Calculated properties

According to r2SCAN, La₂Y₃In in Cmmm, #65 has a distance to the convex hull of 78 meV/atom, a cohesive energy per atom of 3.95 eV/atom, a DOS(EF) of 1.03 per eV per atom, a band-structure Sommerfeld coefficient γ_band of 14.64 mJ/(mol K²) and a mass density of 5.57 g cm⁻³. According to r2SCAN, Cr₈Mn in I4/mmm, #139 has a distance to the convex hull of 18 meV/atom, a cohesive energy per atom of 3.44 eV/atom, a DOS(EF) of 0.37 per eV per atom, a band-structure Sommerfeld coefficient γ_band of 7.92 mJ/(mol K²) and a mass density of 6.62 g cm⁻³. According to r2SCAN, RuPt₄ in I4/m, #87 has a distance to the convex hull of 21 meV/atom, a cohesive energy per atom of 5.80 eV/atom, a DOS(EF) of 1.23 per eV per atom, a band-structure Sommerfeld coefficient γ_band of 14.45 mJ/(mol K²), a mass density of 19.62 g cm⁻³ and a heat of formation with spin-orbit effects included of 0.008 eV/atom. According to r²SCAN+rVV10, Ba₂InPbP in P2₁/m, #11 has a distance to the convex hull of 32 meV/atom, a cohesive energy per atom of 3.63 eV/atom, a DOS(EF) of 0.03 per eV per atom, a band-structure Sommerfeld coefficient γ_band of 0.30 mJ/(mol K²), a mass density of 5.64 g cm⁻³ and a heat of formation with spin-orbit effects included of -0.896 eV/atom. At the r2SCAN level, Sr₃Ag₂Zn₂P₄ in P3̄m1, #164 shows a distance to the convex hull of 29 meV/atom, a cohesive energy per atom of 3.35 eV/atom, a DOS(EF) of 0.03 per eV per atom, a band-structure Sommerfeld coefficient γ_band of 0.9 mJ/(mol K²) and a mass density of 4.97 g cm⁻³. According to r2SCAN, NiCu in Pnma, #62 has a distance to the convex hull of 79 meV/atom, a cohesive energy per atom of 4.19 eV/atom, a DOS(EF) of 1.20 per eV per atom, a band-structure Sommerfeld coefficient γ_band of 5.66 mJ/(mol K²) and a mass density of 9.27 g cm⁻³. At the r2SCAN level, PdCu4Au in P21/m shows a distance to the convex hull of 38 meV/atom, a cohesive energy per atom of 3.91 eV/atom, a DOS(EF) of 0.27 per eV per atom, a band-structure Sommerfeld coefficient γ_band of 3.84 mJ/(mol K²), a mass density of 11.8 g cm⁻³ and a heat of formation with spin-orbit effects included of -0.068 eV/atom. According to r2SCAN, Ti₂VS₄ in C2/m, #12 has a distance to the convex hull of 0.0 meV/atom, a cohesive energy per atom of 5.25 eV/atom, a DOS(EF) of 0.31 per eV per atom, a band-structure Sommerfeld coefficient γ_band of 5.18 mJ/(mol K²) and a mass density of 3.82 g cm⁻³.